{"formula": "tetragonal Ti4NbOs2Cu", "sg": "No. 123", "xc": "LDA", "conventional cell volume (8 atoms) [Å³]": 115.8}
{"formula": "tetragonal MoTaNbC3", "sg": "No. 107", "xc": "SevenNet-l3i5 (machine-learned potential)", "conventional cell volume [Å³]": 132.7, "number of formula units Z": 2, "volume per atom [Å³]": 11.06}
{"formula": "SrCdBi2", "sg": "I4/mmm", "xc": "r²SCAN", "conventional cell volume [Å³]": 508.8, "number of formula units Z": 4}
{"formula": "orthorhombic RbTlSe3", "sg": "No. 36", "xc": "r²SCAN", "conventional cell volume (20 atoms) [Å³]": 645.4}
{"formula": "cubic Mg4VN4", "sg": "No. 215", "xc": "MACE-MPA-0 (machine-learned potential)", "conventional cell volume [Å³]": 110.7, "number of formula units Z": 1, "volume per atom [Å³]": 12.30}
{"formula": "Cs3Rb2NaBr6", "sg": "C2/m", "xc": "r2SCAN+rVV10", "conventional cell volume [Å³]": 974.4, "number of atoms in the cell": 24}
{"formula": "orthorhombic ScMoN3", "sg": "No. 40", "xc": "optB88-vdW", "conventional cell volume [Å³]": 264.1, "number of atoms in the cell": 20}
{"formula": "triclinic In2AlGa3N6", "sg": "No. 1", "xc": "r²SCAN", "conventional cell volume [Å³]": 149.4, "number of formula units Z": 1}
{"formula": "orthorhombic BaCuSF", "sg": "No. 63", "xc": "r²SCAN", "conventional cell volume (16 atoms) [Å³]": 361.0}
{"formula": "tetragonal LaIrGe3", "sg": "No. 107", "xc": "r²SCAN", "conventional cell volume [Å³]": 199.8, "number of atoms in the cell": 10, "volume per atom [Å³]": 19.98}
{"formula": "tetragonal Sc4CoCu", "sg": "No. 123", "xc": "r²SCAN", "conventional cell volume [Å³]": 117.4, "number of formula units Z": 1, "volume per atom [Å³]": 19.57}
{"formula": "SiTe", "sg": "Cmc21", "xc": "r2SCAN+rVV10", "conventional cell volume (Z = 4) [Å³]": 229.8, "volume per atom [Å³]": 28.72}
{"formula": "Hf2CSb", "sg": "P63/mmc", "xc": "r²SCAN", "conventional cell volume (8 atoms) [Å³]": 138.7, "volume per atom [Å³]": 17.34}
{"formula": "CaRhSb2", "sg": "P4/nmm", "xc": "r²SCAN", "conventional cell volume (8 atoms) [Å³]": 193.6}
{"formula": "hexagonal SrRh2Al3", "sg": "No. 191", "xc": "r²SCAN", "conventional cell volume [Å³]": 109.7, "number of atoms in the cell": 6}
{"formula": "tetragonal TaCo", "sg": "No. 123", "xc": "HSE06", "remark": "doubtful: a missing or small moment may come from starting with too little spin, or none", "conventional cell volume (2 atoms) [Å³]": 27.51}